- Sr4PtZn3 (space group Pmm2): DFT-r2SCAN G 14.4 GPa, elastic modulus 37.3 GPa, Poisson ratio (ν) 0.30, volumetric mass density 5.15 g/cc, K 30.5 GPa, universal anisotropy factor A_U 0.64
- CuRhS2 (space group R-3m): DFT-r2SCAN G 29.0 GPa, elastic modulus 79.9 GPa, Poisson ratio (ν) 0.38, volumetric mass density 5.27 g/cc, K 102 GPa, universal anisotropy factor A_U 4.2